Simulation summary

hybrid DFT (HSE06) predicts that Na3Mg2SbO6 (C2/m) has a unit-cell volume of 264.0 Å³, a number of formula units Z of 2 and a volume per atom of 11.00 Å³.